Compound, Symmetry, Case, Functional, Result
L12 PdCu3, Pm-3m, "(111) surface, sites: 1", "RPA, on RPBE's structures", RPA adsorption energy of H -0.29 eV
ScPd, Pm-3m, "(110) surface, sites: 2", "RPA, on RPBE's structures", RPA adsorption energy of H -0.52 eV; adsorption energy of CO in the random phase approximation -0.95 eV; RPA adsorption energy of H relative to that of CO 0.44 eV